DFT results

We ran r2SCAN+rVV10 with HSE06 band edges on a tellurium antisite on the selenium site in tetragonal ordered CdTe₀.₅Se₀.₅ (space group P4̄m2) (in the growth limit that most favours this defect) and found that its formation energy with Fermi level in mid gap is -0.01 eV.
We ran r2SCAN with HSE06 band edges on a missing tellurium atom in trigonal Ba1 Ge1 O6 Te1 (space group P312) (in the growth limit that most favours this defect) (remark: further charges may be stable) and found that its formation energy with Fermi level in mid gap is 8.91 eV.
We ran r2SCAN with HSE06 band edges on a chlorine-on-oxygen substitution in CrVO4-type InPO₄ (at (0, 0.25, 0.06), Wyckoff 8f, defect E_form minimized over allowed chemical potentials) and found that its formation energy with Fermi level in mid gap is 1.26 eV.
When O vacancy in tetragonal YNbO4 (space group I41/a) (in the growth that favours it most) is calculated with r2SCAN with HSE06 band edges (remark: further charges may be stable), the formation energy with Fermi level in mid gap is 0.01 eV.